DFT results

r2SCAN predicts that a (100)-oriented Sc4SiPS2 surface (space group I-4m2, no. 119) (5.2 Å film) has a surface energy per unit area of 0.80 J m-2.
r2SCAN+rVV10 gives amorphous Si37Ge10Te53 (remark: a learned potential made the glass) a phonon heat capacity Cv(100 K) in the harmonic approximation of 0.183 J/g·K, a phonon heat capacity Cv(150 K) in the harmonic approximation of 0.221 J/g·K, a phonon heat capacity Cv(200 K) in the harmonic approximation of 0.244 J/g·K, a phonon heat capacity Cv(250 K) in the harmonic approximation of 0.258 J/g·K, a phonon heat capacity Cv(300 K) in the harmonic approximation of 0.267 J/g·K and a phonon heat capacity Cv(400 K) in the harmonic approximation of 0.277 J/g·K.
HSE06 gives the Ag 3d5/2 core level of chalcopyrite AgAlTe2 a binding energy below the valence band edge of 365.55 eV.
r2SCAN+rVV10 predicts that In2TeSe2 (space group I41md) has a shear modulus of elasticity of 11.5 GPa, a Young's modulus of 28.5 GPa, a Poisson ratio of 0.24, a density of 5.04 g/cm³, an inverse volume compressibility of 18.0 GPa and a universal anisotropy index (5G_V/GR + KV/KR − 6) of 0.40.